Crystal & Space group & Theory & Result \\
\hline
tetragonal Be2Hg2MgTe5 & I-4m2, no. 119 & revTPSS & calculated energy band gap 1.00 eV \\
tetragonal Au3MgZr2 & P4/mmm, no. 123 & r²SCAN & ⟨q_Bader⟩(Mg) 1.60 e; ⟨q_Bader⟩(Zr) 1.52 e; ⟨q_Bader⟩(Au) -1.54 e \\